crystal; functional; remark; optical constant n at 1550 nm
amorphous Si18Ga9Ge6Se67; r2SCAN with HSE06's shift; a learned potential made the glass; 2.260
amorphous Sb35Si14In7Se44; r2SCAN with HSE06's shift; a learned potential made the glass; 3.914
Ge33As27Te22Se18 glass; r2SCAN with HSE06's shift; a learned potential made the glass; 4.040
Ge35As33Te32 glass; r2SCAN with HSE06's shift; a learned potential made the glass; 4.483